DFT results

We ran r2SCANh on Mg7HgZn8Si16As32 (I-4) and found that its theoretical Eg (with SOC) is 1.85 eV, its crystallographic density Dx is 4.34 g/cm3 and its formation energy ΔEcp relative to the most competing phases is 14 meV atom⁻¹.
When AcRhPN (P4/nmm) is calculated with HSE06 hybrid DFT, the theoretical Eg (with SOC) is 0.00 eV.
When Ag2HgSnTe4 (silver mercury tin telluride) (I-42m) is calculated with r2SCAN+rVV10, the theoretical Eg (with SOC) is 0.00 eV.
We ran r2SCAN meta-GGA on Au6ZnSn intermetallic (C2/m) and found that its theoretical Eg (with SOC) is 0.00 eV.